First-principles data

1. NaCl·H2O (space group Pmma): r2SCAN+rVV10 first-neighbor distance r(O–H) 0.98 Å, first-neighbor distance r(H–Cl) 2.21 Å, first-neighbor distance r(Na–O) 2.34 Å